First-principles data

r²SCAN run on NaLi2Au4 (space group I4/mmm, No. 139) finished: unit cell volume (14 atoms) = 251.0 Å³
HISS run on scandium dioxide (space group C2/m, No. 12) finished: volume of the unit cell = 124.9 Å³, number of atoms in the cell = 12
PET-OMat-S (machine-learned potential) run on Eu2Au4AgSn3 (space group P-4m2, No. 115) finished: cell volume V = 248.0 Å³, number of atoms in the cell = 10
r²SCAN run on CsCoO2 (space group Fd-3m, No. 227) finished: unit cell volume (Z = 8) = 591.7 Å³